We ran DFT (r2SCAN) on LaAu₂As₂ (I4/mmm) and found that its states at the Fermi level per eV per atom of its element (La 5d) is 0.46, its states at the Fermi level per eV per atom of its element (La 4f) is 0.16, its states at the Fermi level per eV per atom of its element (Au 5d) is 0.13, its states at the Fermi level per eV per atom of its element (As 4s) is 0.035 and its states at the Fermi level per eV per atom of its element (As 4p) is 0.44.

We ran DFT (r2SCAN) on Sc2CoAs2 (P63/mmc) and found that its states at the Fermi level per eV per atom of its element (Sc 3d) is 0.25, its states at the Fermi level per eV per atom of its element (Co 3d) is 0.21, its states at the Fermi level per eV per atom of its element (As 4s) is 0.002 and its states at the Fermi level per eV per atom of its element (As 4p) is 0.056.

We ran DFT (r2SCAN) on Zn₂GaAl₄ (R3̄m) and found that its states at the Fermi level per eV per atom of its element (Zn 3d) is 0.013, its states at the Fermi level per eV per atom of its element (Ga 4s) is 0.12, its states at the Fermi level per eV per atom of its element (Ga 4p) is 0.24 and its states at the Fermi level per eV per atom of its element (Al 3p) is 0.24.

We ran DFT (r2SCAN) on Sr2Pt3AuAs4 (P-4m2) and found that its states at the Fermi level per eV per atom of its element (Sr 4d) is 0.18, its states at the Fermi level per eV per atom of its element (Pt 5d) is 0.28, its states at the Fermi level per eV per atom of its element (Au 5d) is 0.12, its states at the Fermi level per eV per atom of its element (As 4s) is 0.045 and its states at the Fermi level per eV per atom of its element (As 4p) is 0.31.

When Ti₂N₂F (I4/mmm) is calculated with DFT (r2SCAN), the states at the Fermi level per eV per atom of its element (Ti 3d) is 0.83, the states at the Fermi level per eV per atom of its element (N 2p) is 0.10 and the states at the Fermi level per eV per atom of its element (F 2p) is 0.047.

We ran DFT (r2SCAN) on Sc₄RuCu₃ (P4/mmm) and found that its states at the Fermi level per eV per atom of its element (Sc 3d) is 0.70, its states at the Fermi level per eV per atom of its element (Ru 4d) is 0.28 and its states at the Fermi level per eV per atom of its element (Cu 3d) is 0.12.

When LiCeSbO (P4/nmm) is calculated with DFT (r2SCAN), the states at the Fermi level per eV per atom of its element (Ce 5d) is 0.096, the states at the Fermi level per eV per atom of its element (Ce 4f) is 1.52, the states at the Fermi level per eV per atom of its element (Sb 5s) is 0.019, the states at the Fermi level per eV per atom of its element (Sb 5p) is 0.59 and the states at the Fermi level per eV per atom of its element (O 2p) is 0.046.

When Sc₃Ga₂Al (Cmmm) is calculated with DFT (r2SCAN), the states at the Fermi level per eV per atom of its element (Sc 3d) is 0.57, the states at the Fermi level per eV per atom of its element (Ga 4s) is 0.036, the states at the Fermi level per eV per atom of its element (Ga 4p) is 0.12 and the states at the Fermi level per eV per atom of its element (Al 3p) is 0.11.

We ran DFT (r2SCAN) on TiW2 (Fmmm) and found that its states at the Fermi level per eV per atom of its element (Ti 3d) is 1.09 and its states at the Fermi level per eV per atom of its element (W 5d) is 0.50.

When TaPtSi (Pnma) is calculated with DFT (r2SCAN), the states at the Fermi level per eV per atom of its element (Ta 5d) is 0.82, the states at the Fermi level per eV per atom of its element (Pt 5d) is 0.35 and the states at the Fermi level per eV per atom of its element (Si 3p) is 0.17.

When ZrRh₅As (P4/mmm) is calculated with DFT (r2SCAN), the states at the Fermi level per eV per atom of its element (Zr 4d) is 0.23, the states at the Fermi level per eV per atom of its element (Rh 4d) is 0.70, the states at the Fermi level per eV per atom of its element (As 4s) is 0.063 and the states at the Fermi level per eV per atom of its element (As 4p) is 0.14.

When La₂Co₂In (Cmmm) is calculated with DFT (r2SCAN), the states at the Fermi level per eV per atom of its element (La 5d) is 0.43, the states at the Fermi level per eV per atom of its element (La 4f) is 0.063, the states at the Fermi level per eV per atom of its element (Co 3d) is 0.26, the states at the Fermi level per eV per atom of its element (In 5s) is 0.025 and the states at the Fermi level per eV per atom of its element (In 5p) is 0.53.